Hg4O8STe [P2, no. 3] by r²SCAN+D3(BJ) → unit cell volume (Z = 1) 249.8 Å³
BIr6Zr2 [Fm-3m, no. 225] by r²SCAN → unit cell volume 525.6 Å³, number of atoms in the cell 36, volume per atom 14.60 Å³
Li2NaSn [Fm-3m, no. 225] by r²SCAN → unit cell volume (16 atoms) 327.4 Å³
SnO2 (tin dioxide) [C2/m, no. 12] by HSE06 → unit cell volume 251.1 Å³, number of atoms in the cell 18, volume per atom 13.95 Å³
CMoTi [P3m1, no. 156] by PBE → unit cell volume 37.92 Å³, number of atoms in the cell 3
Hf2SiN4 [Pnma] by r²SCAN → unit cell volume (28 atoms) 334.6 Å³
BaGeLaPd4Si3 [P2_1/m, no. 11] by PBEsol → unit cell volume (Z = 4) 768.8 Å³, volume per atom 19.22 Å³
GaScTa [P4/nmm, no. 129] by SG4 → unit cell volume 113.9 Å³, number of formula units Z 2, volume per atom 18.98 Å³
Nb3SeCl7 [P3m1] by r²SCAN+rVV10 → unit cell volume (Z = 1) 251.9 Å³, volume per atom 22.90 Å³
ordered Ge0.375Si0.625 [P-4m2, no. 115] by PBEsol → unit cell volume 167.5 Å³, number of atoms in the cell 8, volume per atom 20.94 Å³
Cr4LiO8Sb [Imm2, no. 44] by PW91 → unit cell volume (Z = 2) 318.2 Å³, volume per atom 11.36 Å³
Cd3Hg2SeTe4 [R3m, no. 160] by PBEsol → unit cell volume (hexagonal axes) 994.9 Å³, number of formula units Z 3
ILu4Ni3Si3 [Pmm2, no. 25] by r²SCAN → unit cell volume 217.8 Å³, number of atoms in the cell 11
As2In4PSb [Pmm2, no. 25] by MACE-MPA-0 (machine-learned potential) → unit cell volume 243.3 Å³, number of formula units Z 1
InKTe [Cmcm, no. 63] by PET-MAD-S 1.6 (machine-learned potential) → unit cell volume 440.4 Å³, number of formula units Z 4
F4InMn [P-43m, no. 215] by MACE-MPA-0 (machine-learned potential) → unit cell volume 114.3 Å³, number of formula units Z 1